Computed values

1. triclinic C₁₂H₁₀ClF₃O₃ in P1̄, #2: r2SCAN+rVV10 electron effective mass mn* (density of states) 14 m₀, effective density of states at the conduction band edge at room temperature 1.3e+21 per cm³, ΔE to next CB 0.19 eV, hole eff. mass 30 m₀, mdh* 15 m₀, NV (300 K) 1.5e+21 per cm³
2. YIr–3C-SiC(110) interface: r2SCAN with HSE06 band edges (remark: this method failed its lab check) Ec − EF at the interface 0.72 eV, EF − Ev at the interface 1.50 eV
3. tetragonal RuNbTa₂ in P4/mmm, #123, -0.75% biaxial strain parallel to (100): r²SCAN softest optical mode frequency at q = 0 (negative if unstable) 123.1 cm^-1
4. antiperovskite Mg₃PN: HSE06 calculated direct band gap 2.50 eV, calculated band gap with SOC 2.48 eV